crystal  space group  functional  result
Mg4PtAu2  R-3m  DFT-r2SCAN  states at the Fermi level per eV per atom of its element (Pt 5d) 0.11; states at the Fermi level per eV per atom of its element (Au 5d) 0.030
Ca8Au2Bi  C2/m  DFT-r2SCAN  states at the Fermi level per eV per atom of its element (Ca 3d) 0.44; states at the Fermi level per eV per atom of its element (Au 5d) 0.036; states at the Fermi level per eV per atom of its element (Bi 6s) 0.018; states at the Fermi level per eV per atom of its element (Bi 6p) 0.13